DFT results

LaAu2Zn4 (P42/mnm, no. 136) was studied in r²SCAN, where its energy above hull equals 15 meV/atom, its cohesive energy equals 2.86 eV/atom, its states at Fermi level equals 0.29 per eV per atom, its unenhanced Sommerfeld coefficient equals 4.76 mJ/(mol K²), its density equals 10.15 g/cm³ and its formation energy with spin-orbit coupling equals -0.494 eV/atom.
YNiIrGe2 (I-4m2, no. 119) was studied in r²SCAN, where its energy above hull equals 79 meV/atom, its cohesive energy equals 5.47 eV/atom, its states at Fermi level equals 0.35 per eV per atom, its unenhanced Sommerfeld coefficient equals 4.15 mJ/(mol K²), its density equals 9.55 g/cm³ and its formation energy with spin-orbit coupling equals -0.729 eV/atom.
Sc4Ta2Ge3C3 (C2/c, no. 15) was studied in r²SCAN, where its energy above hull equals 65 meV/atom, its cohesive energy equals 6.34 eV/atom, its states at Fermi level equals 0.32 per eV per atom, its unenhanced Sommerfeld coefficient equals 9.1 mJ/(mol K²), its density equals 7.08 g/cm³ and its formation energy with spin-orbit coupling equals -0.796 eV/atom.
Ba2Sr3Zn7 (P-62m, no. 189) was studied in r²SCAN, where its energy above hull equals 20 meV/atom, its cohesive energy equals 1.85 eV/atom, its states at Fermi level equals 0.69 per eV per atom, its unenhanced Sommerfeld coefficient equals 19.4 mJ/(mol K²) and its density equals 4.52 g/cm³.
Y8NSe3S4 (R-3m, no. 166) was studied in r²SCAN, where its energy above hull equals 58 meV/atom, its cohesive energy equals 5.66 eV/atom, its states at Fermi level equals 0.35 per eV per atom, its unenhanced Sommerfeld coefficient equals 13.3 mJ/(mol K²) and its density equals 5.27 g/cm³.
CaMg10Ag2 (Fmmm, no. 69) was studied in r²SCAN, where its energy above hull equals 28 meV/atom, its cohesive energy equals 2.00 eV/atom, its states at Fermi level equals 0.54 per eV per atom, its unenhanced Sommerfeld coefficient equals 16.5 mJ/(mol K²) and its density equals 2.82 g/cm³.
Within r²SCAN, ScMg3Pd6 (P21/m, no. 11) is found to have an energy above hull of 40 meV/atom, a cohesive energy of 4.11 eV/atom, a states at Fermi level of 0.26 per eV per atom, an unenhanced Sommerfeld coefficient of 6.1 mJ/(mol K²) and a density of 7.95 g/cm³.
Within r²SCAN, LaRu2Ga2C (P4/mmm, no. 123) is found to have an energy above hull of 0.0 meV/atom, a cohesive energy of 5.45 eV/atom, a states at Fermi level of 0.63 per eV per atom, an unenhanced Sommerfeld coefficient of 8.94 mJ/(mol K²) and a density of 8.48 g/cm³.